DFT results

## SrGeP2 (space group I-42d)
r2SCAN meta-GGA results
formation energy: -0.68 eV/atom

## AlGaHgSiAs4 (space group P-42_1m)
HSE06 hybrid DFT results
formation energy: -0.29 eV/atom

## NpCdF6 (space group R-3)
r2SCAN meta-GGA results
formation energy: -3.38 eV/atom

## ZrSeS (space group Cm)
r2SCAN+rVV10 results
formation energy: -1.72 eV/atom

## GdIn15Te8Se16 (space group Cm)
r2SCAN+rVV10 results
formation energy: -0.63 eV/atom

## HgZn3STe3 (space group P3m1)
HSE06 hybrid DFT results
formation energy: -0.54 eV/atom

## VMnO4 (space group Imma)
r2SCAN meta-GGA results
formation energy: -2.34 eV/atom

## alphaII-VO5P
r2SCAN meta-GGA results
formation energy: -2.43 eV/atom
measured: VO5P (phase not stated): formation enthalpy -1658.5 kJ/mol (298 K)

## YZr2Co9 (space group R-3m)
r2SCAN meta-GGA results
formation energy: -0.15 eV/atom

## NbDyRa2O6 (space group Fm-3m)
r2SCAN meta-GGA results
formation energy: -3.35 eV/atom

## Cu2GeF6 (space group P4_2/mnm)
r2SCAN meta-GGA results
formation energy: -1.93 eV/atom

## BeYb2Si3 (space group Fmmm)
r2SCAN meta-GGA results
formation energy: -0.62 eV/atom

## Zn2AgCa (space group R3m)
r2SCAN+SOC results
formation energy: -0.21 eV/atom

## AlGaPSb (space group Pmc2_1)
DFT (PBEsol) results
formation energy: -0.24 eV/atom

## NiCoNbSi2 (space group I-4m2)
DFT (PBEsol) results
formation energy: -0.63 eV/atom

## GaZnMg6 (space group I4/mmm)
r2SCAN meta-GGA results
formation energy: -0.04 eV/atom

## In2Zn3N4 (space group P6_3/mmc)
r2SCAN+rVV10 results
formation energy: -0.04 eV/atom

## GaAl3Sb4 (space group Pmn21)
HSE06+D3 results
formation energy: -0.17 eV/atom

## Sb2AsSe2 (space group R-3m)
r2SCAN+D4 results
formation energy: -0.07 eV/atom

## C9H17B9FeO2 (space group P-1)
r2SCAN+rVV10 results
formation energy: -0.14 eV/atom

## Al7Ga7O18 (space group R32)
r2SCAN+rVV10 results
formation energy: -2.59 eV/atom

## Na5BO4 (space group I222)
r2SCAN meta-GGA results
formation energy: -1.79 eV/atom

## Zr2TaRu6Zn3 (space group Cmmm)
DFT (PBEsol) results
formation energy: -0.28 eV/atom

## Hf0.233Zn0.767Rh (space group Pm-3m), random mixed crystal
r2SCAN meta-GGA results
formation energy: -0.67 eV/atom